Computed values

At the HSE06 fit to orders level, monoclinic W2O5 (tungsten pentoxide) (space group Cm) (transition: Néel) shows a Curie–Weiss temperature ΘCW from a spin-model fit to HSE06 energies of magnetic orders of -510 K.